## HfLa₂SrO₆ (No. 146)
r²SCAN results
highest electromechanical coupling k² in the thickness-shear mode: 3.2 %
maximum e_31,f of a clamped film: 0.36 C/m2
(e_31,f²/ε)_max: 0.76 GPa